Computed values

EuCoSiN (P4/nmm)
functional: r2SCAN
states at the Fermi level: 0.72 per eV per atom

tetragonal SrZn2Ga2 (I4/mmm)
functional: r2SCAN
states at the Fermi level: 0.35 per eV per atom

hexagonal Hf2VAl3 (P63/mmc)
functional: r2SCAN
states at the Fermi level: 0.25 per eV per atom

La3Cu4Ga7 (C2/m)
functional: r2SCAN
states at the Fermi level: 0.47 per eV per atom

orthorhombic SrAuAs2 (Cmcm)
functional: r2SCAN
states at the Fermi level: 0.39 per eV per atom

orthorhombic Ba3Ir2Ga3 (Cmcm)
functional: r2SCAN
states at the Fermi level: 0.58 per eV per atom

hexagonal TmMn6Ge6 (P6/mmm)
functional: r2SCAN
states at the Fermi level: 0.24 per eV per atom

triclinic Pt4Ag2Au5 (P-1)
functional: r2SCAN
states at the Fermi level: 0.38 per eV per atom

hexagonal TiCrB4 (P6/mmm)
functional: r2SCAN
states at the Fermi level: 0.29 per eV per atom

Au2In2Sn (Cmcm)
functional: r2SCAN
states at the Fermi level: 0.33 per eV per atom

tetragonal Nb2NiSn (P4/mmm)
functional: r2SCAN
states at the Fermi level: 0.84 per eV per atom

orthorhombic LaCmPo6 (Amm2)
functional: r2SCAN+rVV10
states at the Fermi level: 0.24 per eV per atom

orthorhombic Ti2Fe (Cmcm)
functional: r2SCAN
states at the Fermi level: 0.71 per eV per atom

hexagonal PrPdP (P63/mmc)
functional: r2SCAN
states at the Fermi level: 0.29 per eV per atom

orthorhombic Ni3Cu (Cmmm)
functional: r2SCAN
states at the Fermi level: 0.97 per eV per atom

tetragonal Sr2Pt4InBi3 (P-4m2)
functional: r2SCAN+rVV10
states at the Fermi level: 0.50 per eV per atom